cubic LiIn5Se8 [F-43m, #216]
functional: r2SCAN+rVV10
shear modulus: 17 GPa
Young's modulus: 47 GPa

tetragonal platinum manganese (MnPt) [P4/mmm, #123]
functional: r2SCAN
shear modulus: 95 GPa
Young's modulus: 242 GPa

cubic Cs2BiHgI6 [Fm-3m, #225]
functional: r2SCAN+rVV10
shear modulus: 6 GPa
Young's modulus: 17 GPa

trigonal Ti3CSbN [P-3m1, #164]
functional: r2SCAN
shear modulus: 80.8 GPa
Young's modulus: 210 GPa
Poisson ratio: 0.30
density: 6.20 g/cm³
hydrostatic bulk modulus: 175 GPa
universal anisotropy index: 0.11

Sc2MnAl3 [R-3m]
functional: r2SCAN
shear modulus: 75.6 GPa
Young's modulus: 177 GPa
Poisson ratio: 0.17
density: 3.53 g/cm³
hydrostatic bulk modulus: 90.2 GPa
universal anisotropy index: 0.00

orthorhombic Nb3V3Sb2 [Pmm2, #25]
functional: r2SCAN
shear modulus: 82.3 GPa
Young's modulus: 214 GPa
Poisson ratio: 0.30
density: 8.37 g/cm³
hydrostatic bulk modulus: 179 GPa
universal anisotropy index: 0.46

orthorhombic Ca3Hg [Pnma, #62]
functional: r2SCAN
shear modulus: 11 GPa
Young's modulus: 28 GPa

Ca12CrV7O32 [P1]
functional: r2SCAN
shear modulus: 40 GPa
Young's modulus: 106 GPa

cubic Ga4BiAs3 [P-43m, #215]
functional: r2SCAN+rVV10
shear modulus: 39 GPa
Young's modulus: 98 GPa

orthorhombic Ca2Ni5Ga4 [Fmmm, #69]
functional: r2SCAN
shear modulus: 45.9 GPa
Young's modulus: 119 GPa
Poisson ratio: 0.30
density: 6.16 g/cm³
hydrostatic bulk modulus: 96.8 GPa
universal anisotropy index: 0.48

monoclinic NaFe(SeO4)2 [C2/m, #12]
functional: r2SCAN+U
shear modulus: 29.2 GPa
Young's modulus: 70.5 GPa
Poisson ratio: 0.21
density: 3.78 g/cm³
hydrostatic bulk modulus: 31.1 GPa
universal anisotropy index: 1.8

B6O [R-3m]
functional: r2SCAN
shear modulus: 220 GPa
Young's modulus: 504 GPa
experiment: shear modulus = 203 GPa (ceramic, 298 K, with <1% boron, extrapolated to zero porosity), Young's modulus = 470 GPa (ceramic, 298 K, with <1% boron, extrapolated to zero porosity)